DFT results

formula, symmetry, method, bulk modulus B0 [GPa]
Au₂InAl, P2₁/m, r2SCAN meta-GGA, 97